Calculated properties

monoclinic ordered AgInTe0.5S1.5 [C2] was studied in r2SCAN+rVV10, where its hole mass 21° off the bc-plane normal equals 0.40 mₑ, its mh* along b equals 0.96 mₑ and its mh at 21° to [001] equals 1.1 mₑ. Within PBEsol+SOC, trigonal In3GdYb2 [P-3m1] (remark: 4f moments left out) is found to have an electronic DOS in a window of about ±0.4 eV centered on the Fermi energy of 0.902 states/eV per atom, a highest spin moment of any atom of 6.747 Bohr magnetons and a largest magnitude of the atomic orbital moment μL of 0.130 Bohr magnetons. FePt [C2/m] was studied in r²SCAN, where its elastic stiffness C44 equals 84.4 GPa, its elastic stiffness C55 equals 25.8 GPa, its elastic stiffness C66 equals 50.6 GPa, its elastic stiffness C15 equals -16.5 GPa, its elastic stiffness C25 equals -3.8 GPa and its elastic stiffness C35 equals -29.9 GPa. ScRhIn [Cmcm] was studied in r²SCAN, where its formation energy from the elements equals -0.76 eV atom⁻¹. monoclinic UY5N6 [C2/m] was studied in r²SCAN, where its first-neighbor distance r(U–N) equals 2.33 Å and its first-neighbor distance r(Y–N) equals 2.43 Å. Within r²SCAN, Ba2Ir3O10 [C2/m] is found to have a G-modulus of 65 GPa and a Young's modulus of 166 GPa. Within DFT-LDA, TlPbI3 [I4/mcm] is found to have a calculated electronic band gap of 1.46 eV. Experimentally, TlPbI3 (perovskite-like) has a band gap of 2.3 eV. Within OFR2, tetragonal Sn3RuSr [I4mm] is found to have a formation energy from the elements of -0.36 eV atom⁻¹. Within HSE, monoclinic SnCdCu2S2Se2 [C2] (ε_biax = +1.5% in the (001) plane) is found to have a calculated electronic band gap of 0.89 eV. Within r2SCAN+rVV10, Mn2TeS6 [C2/m] (remark: without LO-TO splitting) is found to have a highest-frequency Γ mode without LO–TO splitting of 366 cm⁻¹. Within PBEsol+D3, Pb substituting for Ge in Ag2CdGeS4 [Pna21] (1 in 4) (remark: doubtful: it includes the strain energy of another functional's geometry) is found to have a substitutional energy of 1.17 eV. cubic ZnRuLiSb (1 1 0) [F-43m] was studied in r²SCAN (remark: on (110), nearest to Ru), where its DFT-r2SCAN reaction barrier for H2 dissociation starting from the free molecule and clean surface equals 0.15 eV. monoclinic ZrLi3Cl7 [Cm] was studied in r2SCAN+rVV10 shifted to the HSE06 gap, where its long-wavelength limit of the optical refractive index n∞ equals 1.67, its electronic dielectric constant equals 2.79, its index of refraction at 589 nm equals 1.70, its Δn (long-wavelength limit) equals 0.026, its Δn(589 nm) equals 0.029 and its νd equals 29. SrThBr6 [C2/m] was studied in r2SCAN+rVV10, where its ΔE_hull equals 69 meV atom⁻¹, its E_coh per atom equals 4.22 eV atom⁻¹, its calculated density equals 4.43 g/cc and its formation energy per atom including spin-orbit coupling equals -2.073 eV atom⁻¹. Within r²SCAN, monoclinic Ru2Eu5O12 [C2/m] is found to have a hole effective mass along the c axis of 1.6 mₑ and a mh* along b of 11 mₑ. V4WRh5 [Pmmm] was studied in r²SCAN, where its net magnetization equals 0.00 μB/atom. The complex formed by an Al atom occupying a Ti lattice site and a Ga atom occupying a Ti lattice site in rutile TiO2 [P42/mnm] was studied in r²SCAN (remark: sensitive to the host's soft mode), where its binding energy ((Al_Ti–Ga_Ti)^{2-} formed from Al_Ti^{-} + Ga_Ti^{-}, energy cost of separating the pair) equals 0.12 eV. Within r2SCAN+rVV10, the α-In2Se3 monolayer (octahedral In down)/MoSi2(110) interface is found to have an ideal work of separation (unrelaxed) of 1.16 J m⁻², an equilibrium interlayer distance deq of 2.51 Å and a work function Φ of the contact of 4.16 eV. the BiOBr monolayer/HfN(100) interface was studied in r2SCAN+rVV10 with HSE06 band edges (remark: this method failed a lab check: a barrier's change between two contacts, against spectra), where its Schottky barrier height for holes equals 3.998 eV. Within r²SCAN, V3Fe2Al2 [R-3m] is found to have a principal EFG component Vzz at the Fe site of 1.96 ×10²¹ V/m², an iron electric field gradient (EFG) asymmetry parameter of 0.00, a principal EFG component Vzz at the Al site of 0.95 ×10²¹ V/m², an aluminum electric field gradient (EFG) asymmetry parameter of 0.00, a magnitude of CQ(Al) of 3.37 MHz and a highest Al NQR frequency of 1.01 MHz. Within r²SCAN, Cs2SrPbF6 [Fm-3m] is found to have a ΔE_hull of 18 meV atom⁻¹, an E_coh per atom of 4.30 eV atom⁻¹, a calculated density of 5.06 g/cc and a formation energy per atom including spin-orbit coupling of -3.143 eV atom⁻¹. Within r²SCAN, Li3PaS4 [P2/c] is found to have a Pa 6d PDOS per atom integrated over occupied states of 2.8, a Pa 5f PDOS per atom integrated over occupied states of 1.7, a band center ε_5f − E_VBM of occupied Pa states of -1.11 eV, a S 3p PDOS per atom integrated over occupied states of 4.7 and a band center ε_3p − E_VBM of occupied S states of -1.60 eV. Within r2SCAN+rVV10, Pm-3m NbO(100) on Imma Zn2SnO4(001) [spinel (100)] (remark: this method failed a lab check: work of separation) is found to have an interfacial work of separation of 3.34 J m⁻². rhombohedral MnSrRb2I6 [R-3] was studied in r2SCAN+U+rVV10, where its Rb 4p PDOS per atom integrated over occupied states equals 6.0, its band center ε_4p − E_VBM of occupied Rb states equals -9.92 eV, its Mn 3d PDOS per atom integrated over occupied states equals 5.3, its band center ε_3d − E_VBM of occupied Mn states equals -3.58 eV, its I 5p PDOS per atom integrated over occupied states equals 5.7 and its band center ε_5p − E_VBM of occupied I states equals -1.14 eV.